cuprostibite (dicopper antimonide); PBEsol; volume of the unit cell 94.56 Å³; number of formula units Z 2; volume per atom 15.76 Å³
Ca2 N4 Sn1 Zr1 (space group P2/m, No. 10); r2SCAN; unit-cell volume 105.8 Å³; number of atoms in the cell 8